DFT results

[r2SCAN] LaSc2Rh [Pnma]: energy above the convex hull = 67 meV per atom, cohesive energy Ec = 4.84 eV/atom, N(EF) = 0.80 per eV per atom, band-structure Sommerfeld coefficient γ_band = 7.48 mJ/(mol K²), mass density = 5.59 g/cm^3